Ti3Ru4Al (I4/mmm, tetragonal) was studied in r2SCAN meta-GGA, where its occupation n_3d per Ti atom equals 2.7, its centre of gravity of the occupied Ti 3d states with respect to the Fermi energy equals -2.27 eV, its occupation n_4d per Ru atom equals 7.4, its centre of gravity of the occupied Ru 4d states with respect to the Fermi energy equals -2.39 eV, its occupation n_3p per Al atom equals 2.2 and its centre of gravity of the occupied Al 3p states with respect to the Fermi energy equals -3.25 eV.